First-principles data

Within HSE06, Pb<sub>8</sub>Mg<sub>2</sub>TeS<sub>5</sub>Se<sub>4</sub> (Amm2) is found to have a cell volume of 1091 Å³ and a number of formula units Z of 2.
BaCuNiP<sub>2</sub> (I-4m2) was studied in PBE, where its cell volume (10 atoms) equals 191.4 Å³ and its volume per atom equals 19.14 Å³.